DFT results

## YPu2F8 in C2/m, monoclinic
r2SCAN results
sizes of spin moments (with spin-orbit coupling, Pu): 4.61 μB
net spin moment (with spin-orbit coupling): 10.73 μB per formula unit

## YAcFe2O6 in Cm, monoclinic
r²SCAN+U results
sizes of spin moments (with spin-orbit coupling, Fe): 3.91 μB

## Ba2AlSnS5 in Cmc2_1, orthorhombic
r²SCAN+rVV10 results
sizes of spin moments (with spin-orbit coupling, Sn): 0.16 μB

## HfTi2Fe4As4 in Pm
r2SCAN results
sizes of spin moments (with spin-orbit coupling, Ti): 0.30 μB

## Li2Cu2PaTe4 in C2/m, monoclinic
r²SCAN+rVV10 results
sizes of spin moments (with spin-orbit coupling, Pa): 0.76 μB

## Rb3Pu2TiSe6 in C2/m, monoclinic
r²SCAN+rVV10 results
sizes of spin moments (with spin-orbit coupling, Pu): 4.64 μB
sizes of spin moments (with spin-orbit coupling, Ti): 0.93 μB
net spin moment (with spin-orbit coupling): 10.70 μB per formula unit

## KTlTcCl6 in P-31c, trigonal
r²SCAN+rVV10 results
sizes of spin moments (with spin-orbit coupling, Tc): 2.05 μB

## MgFeSnF6 in C2
r²SCAN+U results
sizes of spin moments (with spin-orbit coupling, Fe): 3.42 μB
net spin moment (with spin-orbit coupling): 4.00 μB per formula unit